DFT results

We ran HSE06+D3 on C2H6Cl2STe in P21 (using the C2H6Cl2SSe cell parameters) and found that its ⟨dNN⟩ is 1.503 Å and its avg. NN distance at the Te site (3 neighbors) is 2.544 Å.
We ran DFT (r2SCAN) on the (100) surface of PdPtScZn in I-4m2 (slab thickness = 6.1 Å) and found that its ⟨dNN⟩ is 2.667 Å, its vertical distance between the film's topmost and bottommost nuclei is 4.478 Å and its shortest nearest-neighbor distance is 2.598 Å.
We ran DFT (r2SCAN) on Ca2Rh3Sb in R-3m (using the Ca2Rh3As cell parameters) and found that its ⟨dNN⟩ is 2.679 Å and its avg. NN distance at the Sb site (6 neighbors) is 2.548 Å.
We ran DFT (r2SCAN) on Al5As2N2Sb in R3m (using the Ga5N2As2Sb cell parameters) and found that its ⟨dNN⟩ is 2.184 Å and its d_avg (Al site to first-shell neighbours) is 2.308 Å.
When CuFeO2 in P63/mmc (↑↓↑↓ spin order) is calculated with DFT-PBEsol, the ⟨dNN⟩ is 1.864 Å.
When NaS2Sc in R-3m (+3% [11-20] uniaxial strain, lateral dimensions fixed) is calculated with DFT-PBEsol, the ⟨dNN⟩ is 2.641 Å, the distance from sodium to the closest atom in its first coordination shell is 2.844 Å and the maximum distance from Na to its first-shell neighbors is 2.888 Å.
We ran DFT (r2SCAN) on the (010) surface of Co4Pt3Rh in C2/m (slab thickness = 5.3 Å) and found that its ⟨dNN⟩ is 2.460 Å, its vertical distance between the film's topmost and bottommost nuclei is 4.177 Å and its shortest nearest-neighbor distance is 2.357 Å.
We ran DFT (r2SCAN) on O8Ta3 in Pmma (+1.5% [010] uniaxial strain, lateral dimensions fixed) and found that its ⟨dNN⟩ is 1.958 Å, its distance from oxygen to the closest atom in its first coordination shell is 1.893 Å and its maximum distance from O to its first-shell neighbors is 2.121 Å.